Compound; Space group; Functional; Result
Ge1 Ni2 Si1 Sr1; Fmm2; BEEF-vdW; "unit cell volume 353.2 Å³; number of atoms in the cell 20; volume per atom 17.66 Å³"
ideal β-cristobalite GeO2; Fd-3m; PBEsol; "unit cell volume 516.8 Å³; number of atoms in the cell 24; volume per atom 21.53 Å³"
zinc gallium tin antimonide (ZnGaSnSb₃); Imm2; PBEsol; "unit cell volume 363.5 Å³; number of formula units Z 2"
CaCu3Pt4O12; Im-3; r2SCAN; "unit cell volume 422.4 Å³; number of atoms in the cell 40; volume per atom 10.56 Å³"
Tl2Pb2S3; C2/m; vdW-DF-cx; unit cell volume (14 atoms) 393.9 Å³
As4 Ca2 Si1 Sn1; I4̄; PBEsol; "unit cell volume 411.0 Å³; number of formula units Z 2"
europium gadolinium lutetium oxide (EuGdLuO₄); Pmc2₁; r2SCAN; unit cell volume (Z = 2) 202.6 Å³
lanthanum vanadium nitride (La₃V₂N₆); I4/mmm; PBEsol; "unit cell volume 296.2 Å³; number of formula units Z 2"
hcp Cu; P63/mmc; EAM (force field); unit cell volume (2 atoms) 23.95 Å³
BiGeTe3; R-3; HSE06; unit cell volume (hexagonal axes, 30 atoms) 1095 Å³
LaCo2Sn2B; P4/mmm; r2SCAN; "unit cell volume 107.3 Å³; number of atoms in the cell 6"
copper gallium germanide (Cu₁₂Ga₃Ge); P4/mmm; r2SCAN; "unit cell volume 195.0 Å³; number of formula units Z 1; volume per atom 12.19 Å³"
Mg3 S1 Se2; Immm; PBEsol; "unit cell volume 231.3 Å³; number of atoms in the cell 12"
Ag2 In2 Se1 Te3; C2; AM05; unit cell volume (16 atoms) 520.4 Å³
rubidium copper silver arsenide (Rb₄CuAgAs₂); C2/m; r²SCAN+rVV10; "unit cell volume 497.6 Å³; number of formula units Z 2"
silver palladium tin antimonide (Ag₂Pd₂SnSb); P4mm; LDA; unit cell volume (Z = 1) 108.2 Å³